DFT results

Compound, Space group, Case, Functional, Remark, Result
LaAuGe, P63mc, electrons, r2SCAN+SOC, "The undoped crystal's own electrons and holes change the coefficient by 10 μV/K or more up to 10²¹ per cm³ at 300 K, up to 10²¹ at 600 K and up to 10²¹ at 900 K, and the second set's often at heavier doping and lower temperature too. Those values hang on the overlap, and on giving electrons and holes the same relaxation time. r2SCAN can close a real gap", Seebeck coefficient at 600 K (doping 1e+19 per cm³) -9 μV/K; Seebeck coefficient at 600 K (doping 1e+20 per cm³) -12 μV/K; Seebeck coefficient at 600 K (doping 1e+21 per cm³) -30 μV/K
YCu₂ScTe₄, P2/m, p-type carriers, r2SCAN+SOC, "The undoped crystal's own electrons and holes change the coefficient by 10 μV/K or more up to 10¹⁸ per cm³ at 300 K, up to 10¹⁹ at 600 K and up to 10²⁰ at 900 K, and the second set's often at heavier doping and lower temperature too. Those values hang on the gap, and on giving electrons and holes the same relaxation time. r2SCAN usually makes a gap too narrow. HSE06 gives these bands a gap of 0.49 eV", Seebeck coefficient at 600 K (doping 1e+18 per cm³) 67 μV/K; Seebeck coefficient at 600 K (doping 1e+19 per cm³) 196 μV/K; Seebeck coefficient at 600 K (doping 1e+20 per cm³) 136 μV/K
Sc₂Se₂S, C2/m, free carriers (electrons), r2SCAN+SOC, "The undoped crystal's own electrons and holes change the coefficient by 10 μV/K or more up to 10¹⁸ per cm³ at 900 K, and the second set's often at heavier doping and lower temperature too. Those values hang on the gap, and on giving electrons and holes the same relaxation time. r2SCAN usually makes a gap too narrow. HSE06 gives these bands a gap of 1.41 eV", Seebeck coefficient at 600 K (doping 1e+18 per cm³) -614 μV/K; Seebeck coefficient at 600 K (doping 1e+19 per cm³) -416 μV/K; Seebeck coefficient at 600 K (doping 1e+20 per cm³) -225 μV/K; Seebeck coefficient at 600 K (doping 1e+21 per cm³) -69 μV/K
CN, Pnnm, electrons, HSE06+SOC, -, Seebeck coefficient at 600 K (doping 1e+18 per cm³) -699 μV/K; Seebeck coefficient at 600 K (doping 1e+19 per cm³) -501 μV/K; Seebeck coefficient at 600 K (doping 1e+20 per cm³) -304 μV/K; Seebeck coefficient at 600 K (doping 1e+21 per cm³) -119 μV/K
La₄Bi₂O₉, P1, p-type carriers, r2SCAN+SOC, -, Seebeck coefficient at 600 K (doping 1e+18 per cm³) 732 μV/K; Seebeck coefficient at 600 K (doping 1e+19 per cm³) 533 μV/K; Seebeck coefficient at 600 K (doping 1e+20 per cm³) 335 μV/K; Seebeck coefficient at 600 K (doping 1e+21 per cm³) 136 μV/K
TiGeO4, P21/c, electrons, r2SCAN+SOC, -, Seebeck coefficient at 600 K (doping 1e+18 per cm³) -662 μV/K; Seebeck coefficient at 600 K (doping 1e+19 per cm³) -465 μV/K; Seebeck coefficient at 600 K (doping 1e+20 per cm³) -274 μV/K; Seebeck coefficient at 600 K (doping 1e+21 per cm³) -128 μV/K
SnGe₃Te₄, R3m, p-type carriers, HSE06+SOC, -, Seebeck coefficient at 600 K (doping 1e+18 per cm³) 109 μV/K; Seebeck coefficient at 600 K (doping 1e+19 per cm³) 182 μV/K; Seebeck coefficient at 600 K (doping 1e+20 per cm³) 151 μV/K
AlRhO₃, P6₃/mmc, p-type carriers, r2SCAN+SOC, "The holes are so heavy that they may hop rather than move in bands, which the calculation assumes", Seebeck coefficient at 600 K (doping 1e+18 per cm³) 887 μV/K; Seebeck coefficient at 600 K (doping 1e+19 per cm³) 689 μV/K; Seebeck coefficient at 600 K (doping 1e+20 per cm³) 490 μV/K; Seebeck coefficient at 600 K (doping 1e+21 per cm³) 292 μV/K